Simulation summary

triclinic Zn₄NiSe₅ in P1 was studied in r2SCAN meta-GGA, where its elastic constant (C24) equals 1.9 GPa, its elastic constant (C25) equals -7.2 GPa, its elastic constant (C26) equals -2.3 GPa, its elastic constant (C34) equals -10.5 GPa, its elastic constant (C35) equals 1.9 GPa and its elastic constant (C36) equals -2.3 GPa.
Mg5CuAg4 in P4/mmm was studied in r2SCAN meta-GGA, where its elastic constant (C11) equals 93.5 GPa, its elastic constant (C12) equals 59.7 GPa, its elastic constant (C13) equals 62.9 GPa, its elastic constant (C33) equals 91.4 GPa, its elastic constant (C44) equals 57.0 GPa and its elastic constant (C66) equals 57.0 GPa.